{"compound": "ZnCaSbF", "space_group": "P4/nmm, no. 129", "method": "DFT-r2SCAN", "field gradient Vzz (Ca) [×10²¹ V/m²]": 1.72, "field gradient's asymmetry (Ca)": 0.00, "quadrupole coupling size (Ca) [MHz]": 1.70, "highest NQR line (Ca) [MHz]": 0.363, "field gradient Vzz (Zn) [×10²¹ V/m²]": -1.10, "field gradient's asymmetry (Zn)": 0.00}
{"compound": "Cr3C", "space_group": "Pnma", "method": "DFT-r2SCAN", "remark": "metallic, and in good metals electrons carry most of the heat", "bulk over shear modulus": 1.30, "longitudinal sound speed [km/s]": 7.41, "transverse sound speed [km/s]": 4.56, "mean sound speed [km/s]": 5.03, "Debye temperature [K]": 702, "minimum lattice thermal conductivity [W/(m K)]": 2.0}
{"compound": "TiMnIr6", "space_group": "P4/mmm", "method": "DFT-r2SCAN", "plasma frequency [eV]": 4.43, "rms Fermi velocity [×10⁵ m/s]": 3.70, "resistivity times mean free path [×10⁻¹⁶ Ω m²]": 10.4, "lowest plasma frequency [eV]": 4.23, "highest plasma frequency [eV]": 4.80, "resistivity times mean free path along best axis [×10⁻¹⁶ Ω m²]": 8.78}
{"compound": "La2Te3", "space_group": "Pnma", "method": "r2SCAN+rVV10", "mean Bader basin volume (La) [Å³]": 23.4, "mean Bader basin volume (Te) [Å³]": 41.4}